First-principles data

crystal & method & valence band offset ΔE_v (positive if lower in the substrate) [eV] & conduction band offset ΔE_c (positive if lower in the substrate) [eV] \\
\hline
hexagonal Sc2O2S(0001)/cubic ZrO2(111) & r2SCAN+rVV10 with HSE06 band edges & 1.21 & -0.54 \\
monoclinic Lu2WO6(100)/hexagonal ZnO(11-20) & r2SCAN+rVV10 with HSE06 band edges & -1.73 & 0.495 \\
P42/nmc ZrO2(100) on P42/mnm MgF2(110) & r2SCAN+rVV10 with HSE06 band edges & 3.25 & -0.688 \\
tetragonal SnO(001)/cubic GeTe(100) & r2SCAN+rVV10 with HSE06 band edges & -0.212 & -0.251 \\